Calculated properties

## ordered LiMg0.5Zn0.5H3 [#146], under an applied pressure of 12 GPa
DFT (r2SCAN) results
lowest zone-center optical phonon frequency (negative if imaginary): 170.4 cm-1
average ε_∞: 4.580
zero-frequency electronic refractive index (directional average): 2.140

## VFeGa [#107]
DFT-PBEsol results
lowest zone-center optical phonon frequency (negative if imaginary): 209.2 cm-1

## K3ClBr2 [P-3m1], at 1 GPa
DFT (r2SCAN) results
lowest zone-center optical phonon frequency (negative if imaginary): 65.45 cm-1
average ε_∞: 2.443
zero-frequency electronic refractive index (directional average): 1.563
optical birefringence (extraordinary minus ordinary): -0.002

## CaNiLiGa [#160], fixed SrNiLiGa cell
PET-OMat-S (machine-learned potential) results
lowest zone-center optical phonon frequency (negative if imaginary): 102.5 cm-1

## Lu3S2 [#166]
hybrid DFT (HSE06) results
lowest zone-center optical phonon frequency (negative if imaginary): 77.29 cm-1

## Au4AgIn [#12], uniaxial [001] strain of +1.6%
DFT-PBEsol results
lowest zone-center optical phonon frequency (negative if imaginary): 53.01 cm-1

## Ba2RuRhGe2 [#115]
DFT (r2SCAN) results
remark: doubtful: it relaxed to a cell whose proportions differ from the given one's by over 8%
lowest zone-center optical phonon frequency (negative if imaginary): 62.64 cm-1

## Sr2PdZn [R3m]
MACE-MPA-0 (machine-learned potential) results
lowest zone-center optical phonon frequency (negative if imaginary): 70.45 cm-1

## Na2SiN2 [#12]
GAM results
lowest zone-center optical phonon frequency (negative if imaginary): 114.0 cm-1

## WNb2Si2 [P4/mbm]
PET-MAD-S 1.6 (machine-learned potential) results
lowest zone-center optical phonon frequency (negative if imaginary): 104.8 cm-1

## ordered Mg1.5Zn0.5GeO3 [#6], fixed Mg3Sn2ZnO6 cell
r²SCAN+rVV10 results
lowest zone-center optical phonon frequency (negative if imaginary): -240.5 cm-1

## hafnium diselenide [#62]
SevenNet-l3i5 (machine-learned potential) results
lowest zone-center optical phonon frequency (negative if imaginary): 10.98 cm-1

## stannite-type Cu2CdSnTe4
DFT-PBEsol results
lowest zone-center optical phonon frequency (negative if imaginary): 41.69 cm-1

## fluorite-type AuIn2, uniaxial [110] strain of +1.5%
SOGGA11 results
lowest zone-center optical phonon frequency (negative if imaginary): 117.6 cm-1

## tetragonal YC2 [I4/mmm], -2% biaxial strain in the (001) plane
hybrid DFT (HSE06) results
lowest zone-center optical phonon frequency (negative if imaginary): 367.4 cm-1

## HgSb2S2Cl2 [#12]
DFT (r2SCAN) results
lowest zone-center optical phonon frequency (negative if imaginary): -27.99 cm-1
average ε_∞: 6.829
zero-frequency electronic refractive index (directional average): 2.613